First-principles data

CaAc₂H₈ (space group Immm) by r2SCAN → distance to the next valence band 0.78 eV